## CaWO4 (P2/c), (11-1) surface, ending in O over O and O, from the bulk band edges
DFT-HSE06 results
E_vac − E_VBM: 8.5 eV

## MgSnAsP (I212121), (102) surface
DFT-r2SCAN results
E_vac − E_VBM: 5.4 eV